compound, space group, system, functional, remark, result
Pd2AgSn, P4/mmm, -, PET-OMat-S (machine-learned potential), -, volume per atom 17.3 Å^3/atom
Sc11Nb3O24, P1, "W_Nb, 1a site at (0.51, 0.32, 0.65)", r2SCAN with HSE06 band edges, further charges may be stable, unpaired electron count at charge +1 0.00; unpaired electron count at charge 0 1
Sr3IrO6, R-3, -, r²SCAN, -, θCW -95 K
Ba2Pd4ZnAs3, P-4m2, -, r²SCAN, -, unsigned quadrupole coupling constant (QCC) of Zn 11.4 MHz; highest NQR transition frequency for Zn 3.43 MHz
Hf2SnTe3H6, Cm, -, TM, -, volume per atom 14.3 Å^3/atom
PrCo2As2, I4/mmm, compare: mixture, RPBE, 4f levels left out, volume V from the Hammer–Hansen–Nørskov functional (RPBE) 17.47 Å^3/atom; formation energy computed using the RPBE functional -0.644 eV atom⁻¹
La2ZnMnO6, C2/m, -, r2SCAN+U, -, hole effective mass along the b axis 0.85 m₀; effective mass of holes at 2° to the c-axis 1.2 m₀; effective mass of holes at 2° to the bc-plane normal 6.9 m₀
TlCu3S3, Pm-3n, -, r²SCAN, -, R(450 nm) 24 %; R(550 nm) 17 %; R(633 nm) 9 %; R(650 nm) 9 %
Y2Te4O11, C2/c, -, r²SCAN, -, avg. Bader vol. (Y) 12.0 Å³; avg. Bader vol. (Te) 17.5 Å³; avg. Bader vol. (O) 13.9 Å³
Tl2CrS3, C2/c, -, r2SCAN+rVV10, -, net spin moment 0.00 μB/atom
FeTeS, Pmn21, absolute temperature 600 K, r²SCAN, -, "lattice contribution to the thermal conductivity along a within one grain of size 100 nm 6.2 W/m-K; lattice thermal conductivity along the b axis within a single 100 nm grain 3.9 W/m-K; single-grain lattice thermal conductivity κl (c axis, 100 nm grain) 4.7 W/m-K"
(C3H5ON2)(NO3), Cc, -, r2SCAN+rVV10, -, elastic stiffness constant C11 22.3 GPa; elastic stiffness constant C12 14.7 GPa; elastic stiffness constant C13 9.2 GPa; elastic stiffness constant C22 31.8 GPa; elastic stiffness constant C23 11.9 GPa; elastic stiffness constant C33 88.3 GPa
Ra2LaCu2TaO8, P4/mmm, -, r²SCAN, -, valence-band separation Ev1 − Ev2 within the VBM spin channel 0.00 eV
La2Mg4AgAu, Amm2, -, r²SCAN, -, bulk elastic modulus 52 GPa
Zr3Ni2RhAl3, P-62m, -, r²SCAN, -, PDOS(EF) of zirconium 4d orbitals per eV per atom of Zr 0.80; PDOS(EF) of nickel 3d orbitals per eV per atom of Ni 0.41; PDOS(EF) of rhodium 4d orbitals per eV per atom of Rh 0.31; PDOS(EF) of aluminum 3p orbitals per eV per atom of Al 0.35
SrPbCr2O8, P-3m1, -, HSE, -, computed bandgap 3.47 eV
Ge5SSe3Te, R3m, pressurized to 1.5 GPa, GGA-PBEsol, -, lowest zone-centre optic mode frequency (negative when imaginary) 48.04 cm⁻¹
RhAsTe, P213, absolute temperature 300 K, r²SCAN, -, ω at 50% κph accumulation (100 nm grains) 92 cm⁻¹; ω at 90% κph accumulation (100 nm grains) 181 cm⁻¹
LiTlNd2Mo4O16, C2/c, -, r²SCAN, -, bulk-to-shear modulus ratio 2.09; compressional wave velocity 3.82 km/s; sound velocity vT (shear mode) 2.07 km/s; average sound velocity 2.31 km/s; θ_Debye 284 K; minimum lattice thermal conductivity 0.76 W/m-K
ReSi2O3(PO4)3, P-1, -, r²SCAN, -, formation energy -2.37 eV atom⁻¹
SrCa2BiN3, Cmm2, -, r²SCAN, -, formation energy -0.80 eV atom⁻¹
Cu2CdGeSe2S2, C2, electron transport, HSE06 with spin–orbit coupling, -, "S (300 K, doping 1e+18 cm⁻³) -250 μV K⁻¹; S (300 K, doping 1e+19 cm⁻³) -89 μV K⁻¹; S (300 K, doping 1e+20 cm⁻³) -27 μV K⁻¹"
CaAcAgTe3, P21/m, "Ca vacancy, in the growth that favours it most", r2SCAN+rVV10 with HSE06 band edges, -, formation energy in the +2 charge state with the Fermi level at the valence band maximum 1.91 eV; formation energy in the -1 charge state with the Fermi level at the valence band maximum 2.27 eV; formation energy in the -2 charge state with the Fermi level at the valence band maximum 2.75 eV
Tl2Ni(CN)4, P21/c, -, r²SCAN, -, energy above the convex hull 211 meV atom⁻¹; atomization energy per atom 5.11 eV atom⁻¹; calculated density 4.74 g/cm3; ΔHf (incl. SOC) 0.239 eV atom⁻¹